Simulation summary

AlB2-type ZrB2, -1% uniaxial strain along [0001] by DFT-HSE06 → computed band gap 0.00 eV
CoIr3 [R-3m] by PBEsol+SOC → computed band gap 0.00 eV
AuAsTe2 [P2] by DFT-HSE06 → computed band gap 0.90 eV
CsKRuF6 [Cm] by DFT-HSE06 → computed band gap 2.57 eV
ScAuO2 [R-3m] by DFT-HSE06 → computed band gap 2.95 eV
Ba2In2Se5 [Pbca] by B3LYP → computed band gap 2.55 eV
In2Al2NAsSb2 [Fmm2] by r2SCAN-L → computed band gap 0.00 eV
MoSc3N4 [P2/c] by DFT-HSE06 → computed band gap 1.28 eV
LiSiON [Pca21] by DFT-HSE06 → computed band gap 7.14 eV
AlN [Fm-3m] by HSE12 → computed band gap 6.64 eV [measured: AlN (adamantine, P63mc): band gap = 6.2 eV (300 K)]
SrScAu2Ga2 [P-3m1], on the lattice of SrYAu2Ga2 by DFT-PBEsol → computed band gap 0.00 eV
Cs3Rb3ZnF8 [R-3m] by DFT-HSE06 → computed band gap 5.89 eV
SnLa2SrN4 [Cmcm] by DFT-HSE06 → computed band gap 1.54 eV
Rb3SbTe3Se [R3m] by G0W0 with spin-orbit coupling → computed band gap 2.03 eV
ZnO by PBE0 → computed band gap 3.19 eV [measured: band gap = 3.2 eV (bulk)]
Ta2CTeS [P3m1] by DFT-HSE06 → computed band gap 0.00 eV
Ti2ON2 [P1] by DFT-HSE06 → computed band gap 2.14 eV
Rb4CrNp3S8 [R-3m] by DFT-HSE06 → computed band gap 0.58 eV
CsTlOsCl6 [C2] by DFT-HSE06 → computed band gap 1.42 eV
WN [P63mc] by SG4 → computed band gap 0.00 eV
Ba2PdO3 [Immm] by r2SCAN+rVV10 → computed band gap 0.28 eV
ordered Al0.5In0.5N [P-4m2], +3% uniaxial strain along [100] by DFT-HSE06 → computed band gap 2.13 eV [measured: Al0.5In0.5N (alloy, wurtzite, P63mc): optical gap = 2.56 eV (film, sputtered on sapphire, degenerate n-type 10^20-10^21 cm-3, Burstein-Moss shifted)]
MnHCl4 [C2/c] by DFT-HSE06 → computed band gap 1.69 eV
Ag2Pd5Mg [I4/mmm] by DFT-r2SCAN → computed band gap 0.00 eV
Y3CuGe3 [C2/m] by DFT-r2SCAN → computed band gap 0.00 eV
TiZrZn2Te6 [Pm] by r2SCAN+rVV10 → computed band gap 0.00 eV
hexagonal CrSi2, -3.6% uniaxial strain along [0001], other dimensions held by MS1 → computed band gap 0.82 eV [measured: unstrained CrSi2 (C40, P6222): band gap = 0.35 eV (single crystal)]
Al6NiIrCu4 [P4mm] by DFT-HSE06 → computed band gap 0.00 eV
CrFe2O4 [P41] by DFT-HSE06 → computed band gap 1.75 eV
MoSe1.267Te0.733 [P63/mmc], randomly substituted solid solution by DFT-HSE06 → computed band gap 1.33 eV
Mo13Nb3 [Amm2], -0.8% biaxial strain in the (001) plane by DFT-HSE06 → computed band gap 0.00 eV
PdNiMg2 [Fm-3m] by DFT (LDA) → computed band gap 0.00 eV